Simulation summary

formula	space group	functional	result
RbAlSe$_{2}$	No. 166	BEEF-vdW	unit-cell volume (hexagonal axes, 12 atoms) 314.2 Å³; volume per atom 26.19 Å³
ZrSn$_{2}$PtSe$_{8}$	No. 10	r2SCAN+D3(BJ)	unit-cell volume 304.9 Å³; number of formula units Z 1
KNa$_{2}$Cl$_{3}$	No. 164	r2SCAN	unit-cell volume (6 atoms) 148.0 Å³
Fe$_{6}$Ga	No. 166	PBEsol	unit-cell volume (hexagonal axes) 235.6 Å³; number of formula units Z 3
CuVO$_{3}$	No. 2	r2SCAN+U	unit-cell volume (Z = 2) 123.4 Å³
C15 HfV2	Fd-3m	PBEsol	unit-cell volume 375.6 Å³; number of atoms in the cell 24
Ac$_{2}$InSe$_{4}$Br	No. 55	r2SCAN+rVV10	unit-cell volume 436.5 Å³; number of atoms in the cell 16
Si$_{5}$C$_{2}$Ge$_{3}$	No. 8	PBEsol	unit-cell volume 318.3 Å³; number of formula units Z 2
Ba2OS	R-3m	PBEsol	unit-cell volume (hexagonal axes) 310.2 Å³; number of formula units Z 3
Lu$_{2}$Zn$_{2}$O$_{5}$	No. 14	r2SCAN	unit-cell volume 918.7 Å³; number of formula units Z 8
MgZn$_{4}$O$_{5}$	No. 82	r2SCAN+D3(BJ)-ATM	unit-cell volume 234.2 Å³; number of formula units Z 2; volume per atom 11.71 Å³
Co$_{2}$AlSn$_{2}$	No. 164	MACE-MPA-0 (machine-learned potential)	unit-cell volume 80.57 Å³; number of formula units Z 1; volume per atom 16.11 Å³
ZrFe$_{2}$C	No. 225	MACE-MPA-0 (machine-learned potential)	unit-cell volume (16 atoms) 181.5 Å³
TiTaC	No. 160	RPBE	unit-cell volume (hexagonal axes, Z = 3) 125.1 Å³; volume per atom 13.90 Å³
MnGa$_{3}$O$_{6}$	No. 1	r2SCAN+U	unit-cell volume (10 atoms) 107.3 Å³
TaNbW$_{2}$Si$_{4}$C$_{8}$	No. 8	PET-OMAD-S (machine-learned potential)	unit-cell volume 377.8 Å³; number of formula units Z 2